According to DFT-r2SCAN, Ag₂As₄HgSe₁₂Tl₂Zn₃ [#5] has a cell volume of 1275 Å³, a number of atoms in the cell of 48 and a volume per atom of 26.56 Å³.

According to PET-OMat-S (machine-learned potential), Ag₂AsSbSe₄ [#10] has a cell volume V (Z = 1) of 184.2 Å³.

According to AM05, Ag4LiZn3 [Im-3m] has a conventional cell volume (16 atoms) of 238.5 Å³.

At the DFT-r2SCAN level, BaF₂MoO₅Te [#14] shows a conventional cell volume (Z = 4) of 612.0 Å³.